Calculated properties

RbNiFeF₆ (space group F-43m) / r²SCAN / conduction band edge spin splitting 1.35 eV